Computed values

We ran r2SCAN on Mg2SSe (#166) and found that its conventional cell volume (hexagonal axes) is 227.1 Å³ and its number of formula units Z is 3.
When CaCoPt2Si2 (#65) is calculated with r2SCAN, the conventional cell volume (12 atoms) is 186.6 Å³ and the volume per atom is 15.55 Å³.
We ran PBEsol on B1 AlN and found that its conventional cell volume is 66.18 Å³ and its number of atoms in the cell is 8.
When RuPtAl2 (P4/mmm) is calculated with optPBE-vdW, the conventional cell volume is 56.10 Å³, the number of formula units Z is 1 and the volume per atom is 14.02 Å³.
We ran r2SCAN+rVV10 on YHf2In4 (#139) and found that its conventional cell volume (Z = 2) is 319.8 Å³ and its volume per atom is 22.84 Å³.
When Ni8Cu (#139) is calculated with MEAM (force field), the conventional cell volume is 198.2 Å³ and the number of atoms in the cell is 18.
We ran r2SCAN on Zr3RhIn3Ge2 (#189) and found that its conventional cell volume (Z = 1) is 175.8 Å³ and its volume per atom is 19.53 Å³.
We ran r2SCAN+rVV10 on Mg2SnSe2I2 (#166) and found that its conventional cell volume (hexagonal axes) is 591.6 Å³ and its number of formula units Z is 3.
We ran HISS on LaTiCu2Ga (#119) (remark: doubtful: it relaxed to a cell whose proportions differ from the given one's by over 8%) and found that its conventional cell volume (10 atoms) is 189.6 Å³.
We ran PET-OMAD-S (machine-learned potential) on Pb2SSe (#8) and found that its conventional cell volume is 658.4 Å³, its number of atoms in the cell is 24 and its volume per atom is 27.43 Å³.
We ran HSE06 on TiGeO4 (Cmmm) and found that its conventional cell volume (Z = 2) is 117.7 Å³.
When In4NP2As (#160) is calculated with PBEsol, the conventional cell volume (hexagonal axes, Z = 3) is 562.3 Å³.
We ran GFN1-xTB (tight binding) on Al4NP2As (#115) and found that its conventional cell volume (8 atoms) is 152.0 Å³.
When Cu3AgO4 (#3) is calculated with PBEsol, the conventional cell volume (Z = 2) is 184.6 Å³ and the volume per atom is 11.54 Å³.
We ran r2SCAN on AgNO3 (#167) and found that its conventional cell volume (hexagonal axes, Z = 6) is 389.7 Å³ and its volume per atom is 12.99 Å³.
When TiAuTl (#216) is calculated with PBEsol, the conventional cell volume (12 atoms) is 251.9 Å³ and the volume per atom is 20.99 Å³.
When K5UO5 (#12) is calculated with r2SCAN+U, the conventional cell volume (22 atoms) is 421.1 Å³.
When Nb2VRu5B2 (#127) is calculated with r2SCAN, the conventional cell volume (20 atoms) is 254.6 Å³ and the volume per atom is 12.73 Å³.
When ZrRuN (#129) is calculated with SevenNet-l3i5 (machine-learned potential), the conventional cell volume (6 atoms) is 86.86 Å³.
When NaZn4As3 (P4/mmm) is calculated with PET-OMAD-S (machine-learned potential), the conventional cell volume is 159.1 Å³, the number of atoms in the cell is 8 and the volume per atom is 19.89 Å³.
When Zr5RuSn2 (#140) is calculated with r2SCAN, the conventional cell volume is 702.1 Å³ and the number of formula units Z is 4.
We ran r2SCAN on K2SrCu(NO2)6 (#69) and found that its conventional cell volume (88 atoms) is 1176 Å³.
When B6N5P (#8) is calculated with SevenNet-l3i5 (machine-learned potential), the conventional cell volume (Z = 2) is 160.3 Å³ and the volume per atom is 6.679 Å³.
When LuPd3B (Pm-3m) is calculated with LDA+U, the conventional cell volume is 73.44 Å³ and the number of formula units Z is 1.
We ran PBEsol on MgCd2STe2 (#44) and found that its conventional cell volume is 360.7 Å³ and its number of atoms in the cell is 12.
We ran PBEsol on TiTaCu2 (Pmmm) and found that its conventional cell volume (4 atoms) is 56.34 Å³.
When Al2Ge2O7 (#15) is calculated with HSE06, the conventional cell volume is 507.3 Å³, the number of atoms in the cell is 44 and the volume per atom is 11.53 Å³.
We ran PBE on Sr2TiNbO6 (#123) and found that its conventional cell volume is 128.4 Å³ and its number of atoms in the cell is 10.
When VB3 (C2/m) is calculated with PET-OMat-S (machine-learned potential), the conventional cell volume (16 atoms) is 124.8 Å³ and the volume per atom is 7.798 Å³.
We ran r2SCAN on RbInAl2 (#5) and found that its conventional cell volume (24 atoms) is 699.1 Å³.
We ran r2SCAN on SrTa2Ru3 (#123) and found that its conventional cell volume is 108.8 Å³ and its number of formula units Z is 1.
When CaNiIr4 (#187) is calculated with r2SCAN, the conventional cell volume is 99.30 Å³ and the number of atoms in the cell is 6.